DFT results

| compound | space group | theory | result |
|---|---|---|---|
| In3Ir | No. 63 | r2SCAN+D3(BJ)-ATM | unit cell volume (16 atoms) 330.9 Å³ |
| In4Al3As2Sb5 | R3m | MACE-MPA-0 (machine-learned potential) | unit cell volume (hexagonal axes, 42 atoms) 1320 Å³ |
| CaMg8Sr3 | No. 160 | r2SCAN | unit cell volume (hexagonal axes) 1104 Å³; number of formula units Z 3 |
| Co2Ni3 | No. 15 | PBEsol | cell volume V 207.9 Å³; number of formula units Z 4 |
| Ge2SiN4 | P21/m | LDA | volume of the conventional unit cell (14 atoms) 158.5 Å³; volume per atom 11.32 Å³ |
| O8Sn2TiV | No. 71 | PBEsol | conventional cell volume (24 atoms) 266.3 Å³ |
| CuInTe2 | No. 8 | HSE06 | volume of the conventional unit cell (Z = 2) 244.8 Å³; volume per atom 30.59 Å³ |
| PbSi2 | No. 12 | PET-OMat-S (machine-learned potential) | unit cell volume 316.5 Å³; number of atoms in the cell 12; volume per atom 26.38 Å³ |